First-principles data

crystal & symmetry & method & cell volume V [Å³] & number of atoms in the cell \\
\hline
SiH2Cl6 & C2/c & r²SCAN+rVV10 & 845.6 & 36 \\